Calculated properties

| Crystal | Symmetry | Case | Theory | Remark | Result |
|---|---|---|---|---|---|
| Mg8SiSn3 | No. 221 | Bi atom occupying a Sn lattice site (BiSn), 1 out of 6 | r2SCAN+SOC | doubtful | substitution energy 0.29 eV |
| double perovskite IrFeSr2O6 | No. 12 | - | r2SCAN+U | - | Fe spin moment magnitude (with SOC) 3.93 μB; Ir spin moment magnitude (with SOC) 0.84 μB; O spin moment magnitude (with SOC) 0.21 μB; net spin magnetic moment including spin–orbit interaction 6.78 μB per formula unit |